DFT results

## AlRh (space group P213, No. 198)
HISS+SOC results
unit-cell volume: 107.9 Å³
number of atoms in the cell: 8

## AlCu6Ge (space group P4/mmm, No. 123)
PET-OMAD-S (machine-learned potential) results
unit-cell volume (8 atoms): 96.75 Å³
volume per atom: 12.09 Å³

## InN4ScY2 (space group R3m, No. 160)
PET-OMat-S (machine-learned potential) results
unit-cell volume (hexagonal axes, 24 atoms): 323.5 Å³

## Cu2InPd8 (space group C2/m, No. 12)
r2SCAN meta-GGA results
unit-cell volume: 324.1 Å³
number of formula units Z: 2
volume per atom: 14.73 Å³